First-principles data

When B1 NbC is calculated with LAK, the cell volume V (8 atoms) is 91.83 Å³. We ran r²SCAN on Sn5Co4 (#10) and found that its unit cell volume (72 atoms) is 1732 Å³. We ran GGA-PBEsol on Li2NaSe9 (#44) and found that its unit cell volume (24 atoms) is 538.9 Å³. We ran PET-OMAD-S (machine-learned potential) on ZrTa4C5 (R-3m) and found that its unit cell volume (hexagonal axes) is 337.1 Å³, its number of formula units Z is 3 and its volume per atom is 11.24 Å³.